DFT results

Formula  Space group  Case  Functional  Remark  Result
Ag$_2$GaAlSe$_4$  I$\bar{4}$  Ga$_{Ag}$ defect, Wyckoff position 2a (0, 0, 0)  r2SCAN+rVV10 with HSE06 band edges  further charges may be stable  emission width at 300 K (hole capture at charge +1) 0.39 eV
polar orthorhombic ZrO$_2$  -  Cr$_{Zr}$ defect  HSE  -  emission width at 300 K (electron capture at charge 0) 0.80 eV
Cs2GeCl6  Fm-3m  interstitial H  r2SCAN+rVV10 with HSE06 band edges  -  emission width at 300 K (hole capture at charge 0) 0.61 eV
corundum-type In$_2$O$_3$  R$\bar{3}$c  V$_{O}$ defect  r2SCAN with HSE06 band edges  further charges may be stable  emission width at 300 K (hole capture at charge +1) 0.52 eV